crystal	space group	method	intraband plasma frequency [eV]	square root of the mean-square Fermi velocity [×10⁵ m/s]	resistivity–mean free path product (ρλ) [×10⁻¹⁶ Ω m²]	ħω_p,min [eV]	maximum plasma frequency [eV]	figure of merit ρλ along the optimal transport axis [×10⁻¹⁶ Ω m²]
CaCoZn	Cm	r2SCAN	3.42	5.43	24.8	1.99	4.25	16.0
Mn₃PdAl₄	Pmmm	r2SCAN	2.88	3.14	20.5	2.19	3.35	14.1
CaHfSb₂	R3m	r2SCAN+rVV10	2.78	6.11	40.2	2.59	2.88	37.3
YNiSn	Pnma	r2SCAN	3.50	4.24	17.9	3.07	4.21	12.0
La₂CeN₃	C2/c	r2SCAN	1.78	1.94	39.3	1.45	2.14	26.0
Sr2IrPt3Ge4	P-4m2	r2SCAN	4.21	5.85	17.1	1.60	5.03	11.9
ZrPdAs	Pmmn	r2SCAN	1.75	2.38	42.3	1.43	2.18	29.8
UPTe	I4/mmm	r2SCAN	2.17	3.90	43.8	1.02	2.56	31.4